First-principles data

When ErCl3 in C2/m, no. 12 (at a temperature of 300 K) is calculated with r2SCAN+rVV10, the cubic forces at classical thermal displacements percent of harmonic is 21, the four phonon percent of heat carrying phonons scattering is 26 and the tunnelling percent of conductivity is 10.